Lu$_3$In/SiO$_2$ interface | r2SCAN with HSE06 band edges (remark: a learned potential made the glass; doubtful) | Φ$_{Bp}$: 5.795 eV
Ti$_5$Si$_3$(10$\bar{1}$0)/Bi$_4$Ge$_3$O$_{12}$(110) stack | r2SCAN+rVV10 with HSE06 band edges (remark: this method failed a lab check: a barrier's change between two metals on one substrate) | Φ$_{Bp}$: 3.06 eV
largely disordered PdZr/HfSiO$_4$ interface, interfacial oxygen 7 nm⁻² | r2SCAN with HSE06 band edges (remark: a learned potential made the glass; doubtful) | Φ$_{Bp}$: 4.831 eV
crystalline MoW/HfO$_2$ interface, interfacial oxygen 7 nm⁻² | r2SCAN with HSE06 band edges (remark: a learned potential made the glass; doubtful) | Φ$_{Bp}$: 3.786 eV
crystalline Tc$_3$Ta/ZrO$_2$ interface, interfacial oxygen 7 nm⁻² | r2SCAN with HSE06 band edges (remark: a learned potential made the glass; doubtful) | Φ$_{Bp}$: 3.318 eV
TaN(100) contact to ML Bi$_2$Te$_3$ | r2SCAN+rVV10 with HSE06 band edges (remark: this method failed a lab check: a barrier's change between two contacts, against spectra) | Φ$_{Bp}$: 1.64 eV
crystalline Zr$_3$Mo/HfO$_2$ interface | r2SCAN with HSE06 band edges (remark: a learned potential made the glass; doubtful) | Φ$_{Bp}$: 4.292 eV
LaTaO$_4$/4H-SiC | r2SCAN with hybrid band edges (remark: a learned potential made the glass) | valence band offset (VBO, barrier for holes): 2.20 eV
Ta$_3$Y/ZrO$_2$ interface | r2SCAN with HSE06 band edges (remark: a learned potential made the glass; doubtful) | Φ$_{Bp}$: 4.309 eV
PtSn/HfO$_2$ interface | r2SCAN with HSE06 band edges (remark: a learned potential made the glass; doubtful) | Φ$_{Bp}$: 3.44 eV
NbAs(001)/BaI$_2$(100) stack | r2SCAN+rVV10 with HSE06 band edges (remark: this method failed a lab check: a barrier's change between two metals on one substrate) | Φ$_{Bp}$: 2.63 eV
Hf$_{0.3}$Ti$_{0.7}$O$_2$/Si | r2SCAN with hybrid band edges (remark: a learned potential made the glass; this method failed its lab check) | valence band offset (VBO, barrier for holes): 3.501 eV
LuSi$_3$/ZrO$_2$ interface | r2SCAN with HSE06 band edges (remark: a learned potential made the glass; doubtful) | Φ$_{Bp}$: 4.118 eV
Ta$_{0.6}$Zr$_{0.4}$O$_{2.3}$/4H-SiC | r2SCAN with hybrid band edges (remark: a learned potential made the glass) | valence band offset (VBO, barrier for holes): 2.037 eV
SiO$_2$/GaN | r2SCAN with hybrid band edges (remark: a learned potential made the glass) | valence band offset (VBO, barrier for holes): 2.93 eV; vs measured: the interface of GaN with SiO2: valence band offset = 3.2 eV (GaN's edge is the higher, PEALD SiO2, XPS)
CoLu/ZrO$_2$ interface | r2SCAN with HSE06 band edges (remark: a learned potential made the glass; doubtful) | Φ$_{Bp}$: 4.273 eV
Re$_3$Mn/ZrO$_2$ interface | r2SCAN with HSE06 band edges (remark: a learned potential made the glass; doubtful) | Φ$_{Bp}$: 3.72 eV
Cd/Al$_2$O$_3$ interface | r2SCAN with HSE06 band edges (remark: a learned potential made the glass; doubtful) | Φ$_{Bp}$: 4.576 eV
CoPb/ZrO$_2$ interface | r2SCAN with HSE06 band edges (remark: a learned potential made the glass; doubtful) | Φ$_{Bp}$: 3.741 eV
CoSi(110)/SnS(100) stack | r2SCAN+rVV10 with HSE06 band edges (remark: this method failed a lab check: a barrier's change between two metals on one substrate) | Φ$_{Bp}$: 0.68 eV
Be$_2$Y$_2$O$_5$/GaN | r2SCAN with hybrid band edges (remark: a learned potential made the glass) | valence band offset (VBO, barrier for holes): 1.49 eV
crystalline Pt$_3$Ni/HfO$_2$ interface, interfacial oxygen 2 nm⁻² | r2SCAN with HSE06 band edges (remark: a learned potential made the glass; doubtful) | Φ$_{Bp}$: 2.395 eV
crystalline Pt$_3$Ru/ZrO$_2$ interface, interfacial oxygen 4.5 nm⁻² | r2SCAN with HSE06 band edges (remark: a learned potential made the glass; doubtful) | Φ$_{Bp}$: 2.189 eV
crystalline Hf$_3$MoN$_4$/HfO$_2$ interface, interfacial oxygen 7 nm⁻² | r2SCAN with HSE06 band edges (remark: a learned potential made the glass; doubtful) | Φ$_{Bp}$: 3.13 eV